Computed values

HgZn [P213] / r2SCAN / unit-cell volume: 153.8 Å³ / number of formula units Z: 4 / volume per atom: 19.22 Å³
ScIn₂S₄ [P1, no. 1] / r²SCAN+rVV10 / unit-cell volume (Z = 2): 321.0 Å³
CrH₁₆C₈O₂Br₂ [P1̄, no. 2] / r²SCAN+rVV10 / unit-cell volume (Z = 1): 264.5 Å³
GaAlP2 [P-4m2] / PBEsol / unit-cell volume: 162.3 Å³ / number of formula units Z: 2
Zn₂C [Fm3̄m, no. 225] / r2SCAN / unit-cell volume (Z = 4): 137.7 Å³
H-phase Ti₂AlN / r²SCAN+D3(BJ) / unit-cell volume: 102.8 Å³ / number of atoms in the cell: 8
Na₂Ba₆PN [P3̄m1, no. 164] / PBEsol / unit-cell volume: 458.5 Å³ / number of atoms in the cell: 10
IrPtGe2Si2 [C2/m] / PET-OMat-S (machine-learned potential) / unit-cell volume: 205.2 Å³ / number of formula units Z: 2 / volume per atom: 17.10 Å³